DFT results

r2SCANh predicts that HfS4Sn2 (Pnma, #62) has a unit cell volume of 685.7 Å³ and a number of atoms in the cell of 28.